DFT results

CH (space group P-3m1) / rev-vdW-DF2 / conventional cell volume: 25.66 Å³ / number of atoms in the cell: 4